- orthorhombic Ti3Rh6SnGe2 (Immm, no. 71): GGA-PBEsol cell volume V (Z = 2) 344.0 Å³
- tetragonal GaAl2N3 (I4/mmm, no. 139): revTPSS unit-cell volume (12 atoms) 104.9 Å³, volume per atom 8.745 Å³
- 1T-HfS2 (P-3m1, no. 164): PBE+D3(BJ) unit cell volume 64.86 Å³, number of formula units Z 1
- tetragonal RbGa3 (I-4m2, no. 119): r²SCAN unit cell volume 592.6 Å³, number of formula units Z 6
- rhombohedral CdSb2PbO6 (R3, no. 146): GGA-PBEsol unit cell volume (hexagonal axes) 471.6 Å³, number of atoms in the cell 30
- rhombohedral Zr3N2 (R-3m, no. 166): HSE cell volume (hexagonal axes, 15 atoms) 215.5 Å³
- orthorhombic In2Al3P5 (Imm2, no. 44): r²SCAN cell volume 448.7 Å³, number of formula units Z 2
- hexagonal MgNiAsCl (P-6m2, no. 187): GGA-PBEsol unit-cell volume (4 atoms) 82.29 Å³, volume per atom 20.57 Å³